Simulation summary

formula, space group, theory, remark, relative energy vs. the P4/mmm polymorph [meV/atom]
USn, I4_1/amd, DFT-LDA, doubtful: it includes the strain energy of another functional's geometry, 13.06